First-principles data

According to r2SCAN+rVV10, Ca2HfSnN4 (#166) has a cell volume (hexagonal axes) of 310.1 Å³ and a number of formula units Z of 3. At the PET-OMat-S (machine-learned potential) level, ordered In0.5Ga0.5Sb (#156) shows a cell volume (4 atoms) of 133.5 Å³ and a volume per atom of 33.36 Å³. According to r2SCAN, Hf2PdGe2 (#12) has a cell volume of 349.6 Å³, a number of atoms in the cell of 20 and a volume per atom of 17.48 Å³. According to SevenNet-0 (machine-learned potential), Mg3FeSi2O8 (#26) has a cell volume (28 atoms) of 305.0 Å³.